Calculated properties

crystal	system	functional	result
XA-type CoFe2Si(100) slab	terminated by a half-occupied layer of FeSi, with FeCo beneath	r2SCAN	electron work function 4.33 eV
ordered InSe0.5S0.5	2D sheet, 2L, parallel, top-layer S over bottom-layer In	r²SCAN+D3(BJ)	interlayer binding energy of the bilayer 0.249 J/m²